{"formula": "HgP2H4", "sg": "#9", "xc": "hybrid DFT (HSE06)", "calculated minimum direct energy gap [eV]": 3.37, "calculated E_gap with SO coupling [eV]": 3.22, "calculated minimum direct band gap with spin-orbit coupling [eV]": 3.30}
{"formula": "ordered HgSe0.5Te0.5", "sg": "#156", "xc": "DFT (r2SCAN)", "lowest Γ-point phonon frequency excluding acoustic modes (imaginary reported as negative) [cm^-1]": 15.70}
{"formula": "gold monosulfide", "sg": "#12", "case": "NSP calculation", "xc": "r2SCAN+rVV10", "G-modulus [GPa]": 12.9, "Young's modulus (Y) [GPa]": 34.4}
{"formula": "barium hexafluorotitanate", "sg": "#166", "case": "holes", "xc": "HSE06 with spin–orbit coupling", "maximum PF/τ at 300 K [×10¹⁰ W/(m K² s)]": 9.6, "maximum PF/τ at 600 K [×10¹⁰ W/(m K² s)]": 22, "maximum PF/τ at 900 K [×10¹⁰ W/(m K² s)]": 29}
{"formula": "RbCmS2", "sg": "#194", "xc": "r2SCAN+rVV10", "energy above the convex hull [meV atom⁻¹]": 0.0, "cohesive energy [eV per atom]": 4.84, "mass per unit volume [g/cc]": 5.85, "total magnetization [μB per formula unit]": 0.00, "formation energy with SOC [eV per atom]": -2.043}
{"formula": "Ag4InGa4", "sg": "P42/nmc", "xc": "DFT (r2SCAN)", "Ag-site Vzz [×10²¹ V/m²]": -4.18, "quadrupole asymmetry parameter for silver": 0.16, "In-site Vzz [×10²¹ V/m²]": -14.0, "quadrupole asymmetry parameter for indium": 0.00, "In quadrupolar coupling magnitude [MHz]": 260, "maximum indium nuclear quadrupole resonance (NQR) frequency [MHz]": 43.4}
{"formula": "La2CoNiSi4", "sg": "Amm2", "xc": "DFT (r2SCAN)", "Fermi-level DOS projected onto La 5d orbitals (per eV per La atom)": 0.48, "Fermi-level DOS projected onto La 4f orbitals (per eV per La atom)": 0.072, "Fermi-level DOS projected onto Co 3d orbitals (per eV per Co atom)": 0.77, "Fermi-level DOS projected onto Ni 3d orbitals (per eV per Ni atom)": 0.38, "Fermi-level DOS projected onto Si 3p orbitals (per eV per Si atom)": 0.22}
{"formula": "rhombohedral Sb(0001)/monoclinic Cu2GeS3(010)", "xc": "r2SCAN+rVV10 with HSE06 band edges", "remark": "this method failed a lab check: a barrier's change between two metals on one substrate", "electron injection barrier [eV]": 0.60, "hole injection barrier [eV]": 0.63}
{"formula": "palladium selenite", "sg": "#12", "xc": "r2SCAN+rVV10 shifted to the HSE06 gap", "calculated absorption onset relative to the band gap [eV]": 0.78, "photon energy at which the direct absorption coefficient reaches 10 μm⁻¹ [eV]": 3.54, "α_dir(589 nm) [per μm]": 0.00, "ideal solar cell efficiency η (thickness L = 0.5 μm, direct absorption) [%]": 5.7}
{"formula": "CuGa2AsS2", "sg": "#119", "case": "magnesium-for-copper substitution, Δμ at the growth limit of lowest defect ΔHf", "xc": "r2SCAN with HSE06 band edges", "charge-state +1 formation energy (EF at the VB maximum) [eV]": -0.40, "charge-state 0 formation energy (EF at the VB maximum) [eV]": 0.75}
{"formula": "ordered MgIn0.75Ga0.25", "sg": "#123", "case": "(110) slab, 9.1 Å thick film", "xc": "HSE12", "remark": "doubtful: it includes the strain energy of another functional's geometry", "surface energy σ [J/m²]": 0.66}
{"formula": "orthorhombic scandium tungstate", "case": "native scandium interstitial", "xc": "r2SCAN with HSE06 band edges", "remark": "further charges may be stable", "zero-phonon transition energy for hole capture by the q = +2 defect [eV]": 3.51, "relaxation energy for hole capture in charge state +2 [eV]": 1.34, "mean phonon energy ħω for hole capture at q = +2 [meV]": 81, "lower bound to the Huang-Rhys S factor for hole capture at a centre in charge state +2": 16.6, "classical barrier for nonradiative hole capture in charge state +2 [eV]": 0.88, "peak emission energy Eem for hole capture at charge +2 (if radiative) [eV]": 2.17}